Computed values

## FePd2Pt in P4/mmm
r2SCAN meta-GGA results
volume: 14.4 Å³ per atom

## Li3Y(BO3)2 in P21/c
HSE06 hybrid DFT results
theoretical band gap: 6.98 eV

## zinc cadmium indium sulfide (Zn3Cd2In2S8) in F222, (001) in-plane biaxial strain of -3.6%, no out-of-plane cell relaxation
r2SCAN meta-GGA results
lowest optical phonon at the zone centre (negative if imaginary): 33.83 cm⁻¹

## Ca2 F3 H4 Rb3 in Immm
r2SCAN meta-GGA results
electrons per atom (filled shells, Rb 4p): 6.0
band centre from the valence band top (filled shells, Rb 4p): -10.06 eV
electrons per atom (filled shells, H 1s): 1.6
band centre from the valence band top (filled shells, H 1s): -0.52 eV
electrons per atom (filled shells, F 2p): 5.8
band centre from the valence band top (filled shells, F 2p): -3.91 eV

## TlAlO2 in Fd-3m, electrons
HSE06 + SOC results
Seebeck coefficient at 300 K (doping 1e+18 per cm³): -386 μV/K
Seebeck coefficient at 300 K (doping 1e+19 per cm³): -198 μV/K
Seebeck coefficient at 300 K (doping 1e+20 per cm³): -64 μV/K
Seebeck coefficient at 300 K (doping 1e+21 per cm³): -93 μV/K

## Ca-Pt-Au-Al compound Ca2PtAu3Al4 in P-4m2
r2SCAN meta-GGA results
field gradient Vzz (Ca): 0.77 ×10²¹ V/m²
field gradient's asymmetry (Ca): 0.27
quadrupole coupling size (Ca): 0.759 MHz
highest NQR line (Ca): 0.162 MHz

## TaV7O in I-4m2, spin-orbit: if heavy
Eliashberg theory (on r2SCAN's linear response, with PBEsol's spin-orbit correction) results
superconducting temperature by isotropic Eliashberg theory in r2SCAN, with any correction for spin-orbit coupling: 1.8 K
superconducting temperature by anisotropic Eliashberg theory in r2SCAN, with any correction for spin-orbit coupling: 1.9 K
electron-phonon coupling λ in r2SCAN, with any correction for spin-orbit coupling: 0.51
logarithmic mean energy of the phonons that couple in r2SCAN, with any correction for spin-orbit coupling: 22.6 meV
Sommerfeld coefficient γ in r2SCAN, with any correction for spin-orbit coupling: 29.41 mJ/(mol K²)
London penetration depth without defects in r2SCAN, with any correction for spin-orbit coupling: 54 nm

## Mg2Ag5In5 in Pmmm
r2SCAN meta-GGA results
resistivity times mean free path along worst axis: 17.5 ×10⁻¹⁶ Ω m²

## NiHfON in P21/m
HSE06 hybrid DFT results
sizes of the largest moments within atomic spheres (Ni): 0.74 μB

## CsRb2Au3Bi2 in R-3m
HSE06 hybrid DFT results
theoretical smallest direct gap: 1.571 eV
hole mass (harmonic mean over directions): 0.389 m_e

## ordered Ba0.5Sr0.5Cu2 in Immm
r2SCAN meta-GGA results
mean Bader charge (Ba): 1.16 e
mean Bader charge (Sr): 1.35 e
mean Bader charge (Cu): -0.63 e

## CaMg6NiO8 in P4/mmm
HSE06 hybrid DFT results
theoretical band gap: 5.05 eV

## Pt(001) bonded to Nb2O5(111) (B-type pentoxide structure)
r2SCAN+rVV10 results
spacing: 1.80 Å

## Sr-La-Pd compound Sr3LaPd4 in P4/mmm
r2SCAN meta-GGA results
colour CIELAB (L*): 79
colour CIELAB (a*): 0.00
colour CIELAB (b*): 9
colour CIELAB (C*): 9

## ordered In0.875Ga0.125As(110) slab in F-43m
r2SCAN+rVV10 results
surface semilocal electron affinity: 4.81 eV
surface semilocal ionisation energy: 5.07 eV

## C10H15N3O4 in Pc
r2SCAN+rVV10 results
bulk modulus: 15 GPa

## Lu2O3(110)/rhombohedral GeTe(11-20) junction
r2SCAN+rVV10 with HSE06 band edges results
valence offset (film less substrate): -3.24 eV
conduction offset (film less substrate): 1.78 eV

## Bi2 La4 Sb1 Se1 in P2/m
r2SCAN+rVV10 results
reflectance (450 nm): 36 %
reflectance (550 nm): 35 %
reflectance (633 nm): 35 %
reflectance (650 nm): 35 %

## tetragonal GeP(110) slab, GeP termination above GeP
r2SCAN meta-GGA results
surface energy: 0.56 J/m²

## silver magnesium fluoride (Ag6MgF12) in R-3
HSE06 hybrid DFT results
theoretical gap of one spin: 4.60 eV

## strontium cadmium oxide (Sr2CdO3) in I4/mmm
DFT-LDA results
formation energy: -2.62 eV per atom

## tungsten boride (W5B21) in P63/m
BEEF-vdW results
formation energy: -0.22 eV per atom

## cesium strontium neptunium oxide (Cs2Sr2NpO6) in C2/m
r2SCAN meta-GGA results
magnetisation: 0.050 T

## C12H6Li2O4 in P21/c
r2SCAN+rVV10 results
elastic constant (C44): 18.2 GPa
elastic constant (C55): 15.5 GPa
elastic constant (C66): 23.5 GPa
elastic constant (C15): -37.0 GPa
elastic constant (C25): -5.3 GPa
elastic constant (C35): -8.7 GPa